DFT results

- Al1 Pd3 in P6$_{3}$/mmc: OFR2 volume of the conventional unit cell 114.6 Å³, number of atoms in the cell 8
- PtAg3 in P4/mmm: PET-OMat-S (machine-learned potential) unit cell volume 68.22 Å³, number of atoms in the cell 4
- Ba2 Co1 Cu2 O7 Y1 in Pmmm: r²SCAN unit cell volume (Z = 1) 173.7 Å³
- Hf1 O5 W1 in I4mm: CHGNet 0.3.0 (machine-learned potential) volume of the conventional unit cell (14 atoms) 273.0 Å³, volume per atom 19.50 Å³
- Cs1 Cu1 I3 in P6$_{3}$/mmc: MS2 cell volume (Z = 2) 371.2 Å³
- Hg1 Mg1 S1 Se3 Zn2 in Cm: r²SCANh+SOC unit-cell volume 387.0 Å³, number of atoms in the cell 16
- Ag2 Au1 Sn1 in Pm: r²SCAN+D3(BJ) unit cell volume 147.6 Å³, number of formula units Z 2, volume per atom 18.46 Å³
- α-silver metavanadate: r²SCAN+rVV10 unit cell volume 556.0 Å³, number of atoms in the cell 40, volume per atom 13.90 Å³
- C4 Ta1 Ti2 V3 in P$\bar{3}$m1: PBEsol conventional cell volume (Z = 1) 113.6 Å³
- ScGa3O6 in R3: PBE cell volume V (hexagonal axes) 315.8 Å³, number of formula units Z 3, volume per atom 10.53 Å³
- potassium germanium iodide in R3m: r²SCAN (remark: doubtful) unit-cell volume (hexagonal axes) 669.0 Å³, number of atoms in the cell 15
- Ir2 Mg1 Ta1 in Fm$\bar{3}$m: rev-vdW-DF2 cell volume 249.5 Å³, number of atoms in the cell 16
- Bi1 Ga2 Rh4 Sb1 V4 in I$\bar{4}$: r²SCAN unit cell volume 417.5 Å³, number of atoms in the cell 24
- Ni1 O4 V1 in C2/m: r²SCANh cell volume V 262.8 Å³, number of formula units Z 4, volume per atom 10.95 Å³
- silica in P2$_{1}$/c: non-SCC DFTB (tight binding) unit-cell volume (24 atoms) 318.2 Å³
- Ga8Bi3Sb5 in Pm: r²SCAN+rVV10 volume of the unit cell (Z = 1) 472.5 Å³
- C1 Ge1 Si2 in P$\bar{4}$m2: PET-OMat-S (machine-learned potential) cell volume V 61.38 Å³, number of formula units Z 1
- Mn3Sn in P63/mmc: PBEsol unit cell volume 106.2 Å³, number of atoms in the cell 8
- WO3 in Pm-3m: CHGNet 0.3.0 (machine-learned potential) cell volume V (Z = 1) 57.76 Å³
- Mg3 O4 Zn1 in R$\bar{3}$m: rigid-ion Morse (force field) unit cell volume (hexagonal axes) 225.8 Å³, number of atoms in the cell 24
- Ag1 Al2 Zn1 in R$\bar{3}$m: r²SCAN unit cell volume (hexagonal axes) 191.5 Å³, number of formula units Z 3
- PbHgSeTe in P3m1: PBE volume of the unit cell (4 atoms) 156.8 Å³
- CrTiNbN3 in P-3m1: PBEsol cell volume V (Z = 2) 113.0 Å³, volume per atom 9.414 Å³
- rhodium aluminide in P4$_{2}$/mmc: PET-OMAD-S (machine-learned potential) cell volume V 111.1 Å³, number of formula units Z 4, volume per atom 13.89 Å³
- Hf1 O6 Sr2 Ti1 in I4/m: PBEsol conventional cell volume 252.5 Å³, number of formula units Z 2, volume per atom 12.62 Å³
- C1 Ru1 Ti1 in P$\bar{6}$2m: PBE unit cell volume (9 atoms) 99.96 Å³
- Al4 Rh3 Ru1 in Pmmm: r²SCAN unit-cell volume (Z = 1) 105.4 Å³
- Hf3Co2Si2Ge in Cmc21: HSE06 unit cell volume (Z = 4) 487.9 Å³
- Bi3 O7 Sr3 in P2$_{1}$/m: r²SCANh cell volume V (52 atoms) 1019 Å³
- Cs2K2Co2O5 in P21/c: PBE+U unit cell volume (Z = 2) 466.4 Å³
- Ba4 Co2 O11 Sc2 in R$\bar{3}$m: r²SCAN+U cell volume (hexagonal axes) 863.6 Å³, number of formula units Z 3
- N1 Ni1 S1 Sc1 in P4/mmm: r²SCAN volume of the conventional unit cell 51.67 Å³, number of formula units Z 1, volume per atom 12.92 Å³